Calculated properties

r2SCAN0 run on CdMg₄O₅ (I-4m2) finished: cell volume V = 248.7 Å³, number of formula units Z = 2
r2SCAN+rVV10 run on scandium nitride (ScN) (P6₃/mmc) finished: cell volume V (Z = 2) = 46.96 Å³
DFT-LDA run on Cs₂BaCl₂Br₂ (I4/mmm) finished: cell volume V (Z = 2) = 565.3 Å³
r2SCAN+rVV10 run on FrBaPS₄ (Pnma) finished: cell volume V (28 atoms) = 806.4 Å³, volume per atom = 28.80 Å³